Calculated properties

In2PBi [I-42d] was studied in PET-OMAD-S (machine-learned potential), where its lowest ω_opt(Γ) (< 0 if imaginary) equals 29.76 cm^-1, its mean linear expansion coefficient α at room temperature equals 9.196 ppm/K, its Grüneisen constant γ at room temperature equals 0.983, its CP(T = 300 K) equals 95.36 J/(mol K) and its absolute entropy at 298.15 K equals 169.48 J/(mol K).
V7W [R-3m] was studied in r2SCAN+DMFT at 600 K with a fixed double counting, where its DMFT magnetic-ion character of the band-edge states (lesser of the two edge values, 0 if there is no gap or a broad band defines it) equals 0.00 % and its electronic heat capacity coefficient by DMFT equals 35.52 mJ/(mol K²).
Within r2SCAN+rVV10, harmonic, at constant volume, Ba2Nb2O7 [Cmc21] is found to have a Cv (r2SCAN, harmonic, T = 298 K) of 218 J/(mol K).
Within r2SCAN+rVV10, Sr4SnTe5 [I4] is found to have a vibrational contribution to the entropy at 50 K of 87 J/(mol K), a vibrational contribution to the entropy at 100 K of 213 J/(mol K), a vibrational contribution to the entropy at 200 K of 372 J/(mol K), a vibrational contribution to the entropy at 298 K of 468 J/(mol K), a vibrational contribution to the entropy at 600 K of 641 J/(mol K) and a vibrational contribution to the entropy at 1000 K of 768 J/(mol K).
amorphous B22Ni26Ta38W14 was studied in DFT (r2SCAN) (remark: a learned potential made the glass), where its vibrational entropy at room temperature equals 3.58 k_B per atom and its E_ZPE equals 44.6 meV atom⁻¹.
Pd2GaSb [P21/c] was studied in DFT (r2SCAN), where its E above hull equals 33 meV atom⁻¹, its atomization energy per atom equals 3.91 eV atom⁻¹, its DOS(EF) equals 0.29 per eV per atom, its Sommerfeld parameter γ from the bare DOS at EF equals 2.72 mJ/(mol K²), its mass per unit volume equals 9.38 g/cm3 and its heat of formation with spin-orbit effects included equals -0.504 eV atom⁻¹.
MnIr3 [Pm-3m] was studied in DFT (r2SCAN), where its E above hull equals 29 meV atom⁻¹, its atomization energy per atom equals 6.37 eV atom⁻¹, its DOS(EF) equals 0.95 per eV per atom, its Sommerfeld parameter γ from the bare DOS at EF equals 8.96 mJ/(mol K²), its mass per unit volume equals 18.83 g/cm3 and its heat of formation with spin-orbit effects included equals -0.235 eV atom⁻¹.
amorphous In80Si20 oxide was studied in r2SCAN+rVV10 (remark: a learned potential made the glass), where its vibrational entropy at room temperature equals 2.50 k_B per atom and its E_ZPE equals 69.8 meV atom⁻¹.
Mg2Co3O8 [P63mc] was studied in r2SCAN+U, where its isochoric molar heat capacity at 50 K equals 12 J/(mol K), its isochoric molar heat capacity at 100 K equals 55 J/(mol K), its isochoric molar heat capacity at 200 K equals 155 J/(mol K), its isochoric molar heat capacity at 298 K equals 221 J/(mol K), its isochoric molar heat capacity at 600 K equals 291 J/(mol K) and its isochoric molar heat capacity at 1000 K equals 312 J/(mol K).
Within DFT (r2SCAN), Rh2CrIn [I4/mmm] is found to have an atomization energy per atom of 4.51 eV atom⁻¹, a DOS(EF) of 0.50 per eV per atom, a Sommerfeld parameter γ from the bare DOS at EF of 4.68 mJ/(mol K²) and a mass per unit volume of 10.21 g/cm3.
V5W2Mo [I4/mmm] was studied in DFT (r2SCAN), where its E above hull equals 10 meV atom⁻¹, its atomization energy per atom equals 5.69 eV atom⁻¹, its DOS(EF) equals 1.06 per eV per atom, its Sommerfeld parameter γ from the bare DOS at EF equals 20.00 mJ/(mol K²), its mass per unit volume equals 10.55 g/cm3 and its heat of formation with spin-orbit effects included equals -0.068 eV atom⁻¹.
Within PBEsol+DMFT, YNi2Ge2 [Fmmm] is found to have a Sommerfeld coefficient γ of 8.545 mJ/(mol K²).
Within r2SCAN+U, Ni2GaGeO6 [R3] is found to have an E above hull of 77 meV atom⁻¹, a DOS(EF) of 0.017 per eV per atom, a Sommerfeld parameter γ from the bare DOS at EF of 0.4 mJ/(mol K²) and a mass per unit volume of 6.23 g/cm3.
BaRh5Sb2 [Immm] was studied in DFT (r2SCAN), where its E above hull equals 127 meV atom⁻¹, its atomization energy per atom equals 4.68 eV atom⁻¹, its DOS(EF) equals 0.61 per eV per atom, its Sommerfeld parameter γ from the bare DOS at EF equals 11.52 mJ/(mol K²), its mass per unit volume equals 9.58 g/cm3 and its heat of formation with spin-orbit effects included equals -0.381 eV atom⁻¹.
Within DFT (r2SCAN), Ti2RuZn [P4/mmm] is found to have an E above hull of 71 meV atom⁻¹, an atomization energy per atom of 4.76 eV atom⁻¹, a DOS(EF) of 0.34 per eV per atom, a Sommerfeld parameter γ from the bare DOS at EF of 3.24 mJ/(mol K²) and a mass per unit volume of 7.35 g/cm3.
TbFe2B2 [I4/mmm] was studied in DFT (r2SCAN), where its isochoric molar heat capacity at 50 K equals 17.5 J/(mol K), its isochoric molar heat capacity at 100 K equals 46.5 J/(mol K), its isochoric molar heat capacity at 200 K equals 83.0 J/(mol K), its isochoric molar heat capacity at 298 K equals 101.0 J/(mol K), its isochoric molar heat capacity at 600 K equals 118.0 J/(mol K) and its isochoric molar heat capacity at 1000 K equals 122.0 J/(mol K).